First-principles data

Crystal & Space group & System & Functional & Remark & Result \\
\hline
NaBiO2 & #15 & - & hybrid DFT (HSE06) & - & clamped-ion dielectric permittivity ε(∞) 4.52; real part of the refractive index 2.13; double refraction 0.227; optical reflectivity at photon energies below Eg 0.130; optical polarizability 7.99 Å³ per formula unit \\
In2Se3-down on MgPSe3 & - & - & r2SCAN+rVV10 with HSE06 band edges & this method failed a lab check: barrier for holes & VBM of MgPSe3 relative to In2Se3-down -1.10 eV \\
cubic nickel diphosphide & #205 & - & DFT (r2SCAN) & - & reflectance at a wavelength of 450 nm 57 %; reflectance at a wavelength of 550 nm 57 %; reflectance at a wavelength of 633 nm 55 %; reflectance at a wavelength of 650 nm 56 % \\
AgCuAl2Se4 & #121 & point defect Cu_Al & r2SCAN with HSE06 band edges & further charges may be stable & unpaired electron number in the q = 0 state 2; unpaired electron number in the q = -1 state 1; unpaired electron number in the q = -2 state 0.00 \\
La2AgAl7 & P4mm & - & DFT (r2SCAN) & - & calculated energy band gap 0.00 eV \\
RbPuCl5 & #15 & - & r2SCAN+U & - & Pu–Cl nearest-neighbor distance 2.54 Å; Rb–Cl nearest-neighbor distance 3.30 Å \\
MgSn2Se4 & C2/m & - & r2SCAN+rVV10 & - & EFG tensor eigenvalue Vzz for Mg -0.36 ×10²¹ V/m²; Mg quadrupolar asymmetry parameter ηQ 0.88; Mg quadrupolar coupling constant CQ (absolute value) 1.72 MHz; maximum magnesium nuclear quadrupole resonance (NQR) frequency 0.463 MHz; EFG tensor eigenvalue Vzz for Sn -18.2 ×10²¹ V/m²; Sn quadrupolar asymmetry parameter ηQ 0.03 \\
KNaNdNbO5 & P4/nmm & - & DFT (r2SCAN) & 4f levels left out & energy above the convex hull 0.0 meV/atom; density ρ 4.64 g cm⁻³ \\
ThOI2 & #160 & - & HSE06+D3(BJ) & - & calculated energy band gap 2.40 eV \\
LaSc5Al4 & P4/mmm & - & DFT (r2SCAN) & - & colour parameter L* 83; CIE 1976 a* coordinate -1; colour coordinate b* 3; C* (CIELAB color) 3 \\
Sn3Bi2 & #71 & - & r2SCAN+rVV10 & - & reflectance at a wavelength of 450 nm 81 %; reflectance at a wavelength of 550 nm 80 %; reflectance at a wavelength of 633 nm 79 %; reflectance at a wavelength of 650 nm 80 % \\
Fr2MgZnI6 & #164 & - & PET-MAD-S 1.6+D3(BJ) (machine-learned potential) & - & cell volume per atom 39.6 Å³/atom \\